Calculated properties

compound, symmetry, method, result, experimental value
CeZnPN, R-3m, r²SCAN shifted to the HSE06 gap, n_⊥c (λ = 589 nm) 4.46; n_c(589 nm) 5.26, -
NbO(PO4), Pnma, r²SCAN shifted to the HSE06 gap, a-axis refractive index at 589 nm 2.04; b-axis refractive index at 589 nm 1.88; n_c(589 nm) 1.88, -
RbHgUCl6, P-31c, r²SCAN+rVV10 shifted to the HSE06 gap, n_⊥c (λ = 589 nm) 1.11; n_c(589 nm) 1.49, -
NASICON-type Na4Hf2Ge3O12, -, r²SCAN shifted to the HSE06 gap, n_⊥c (λ = 589 nm) 1.74; n_c(589 nm) 1.72, -
Fr2FeF6, I4/mmm, r²SCAN+U shifted to the HSE06 gap, n_⊥c (λ = 589 nm) 1.62; n_c(589 nm) 1.67, -
C22H10F6, P21/c, r²SCAN+rVV10 shifted to the HSE06 gap, refractive index at 589 nm for light polarized at 13° to a 1.51; b-axis refractive index at 589 nm 2.10; refractive index n for 589 nm light polarised at 29° to the c axis 2.50, -
C15H15N3S, P-1, r²SCAN+rVV10 shifted to the HSE06 gap, refractive index n for 589 nm light polarised at 51° to the c axis 1.66; refractive index at 589 nm for light polarized at 46° to a 1.99; refractive index for 589 nm light polarised at an angle of 36° to the b-axis 2.27, -
KMnAsCl6, P312, r²SCAN+U+rVV10 shifted to the HSE06 gap, n_⊥c (λ = 589 nm) 2.00; n_c(589 nm) 1.95, -
KLi(NH2)2, Pnma, r²SCAN+rVV10 shifted to the HSE06 gap, a-axis refractive index at 589 nm 1.65; b-axis refractive index at 589 nm 1.65; n_c(589 nm) 1.67, -
C10H18N2O8Zn, P21/c, r²SCAN+rVV10 shifted to the HSE06 gap, refractive index at 589 nm for light polarized at 47° to a 1.55; refractive index n for 589 nm light polarised at 22° to the c axis 1.72; b-axis refractive index at 589 nm 1.75, -
BaO, P63/mmc, r²SCAN shifted to the HSE06 gap, n_⊥c (λ = 589 nm) 2.00; n_c(589 nm) 2.01, "BaO (Fm-3m): refractive index = 1.98 (at 589 nm, made by fusion); BaO (rock-salt, Fm-3m): refractive index = 1.98 (at 589 nm)"
Ag(PF6)2, P-1, r²SCAN+rVV10 shifted to the HSE06 gap, refractive index n for 589 nm light polarised at 44° to the c axis 1.43; refractive index for 589 nm light polarised at an angle of 23° to the b-axis 1.59; refractive index n for 589 nm light polarised at 46° to the c axis 1.60, -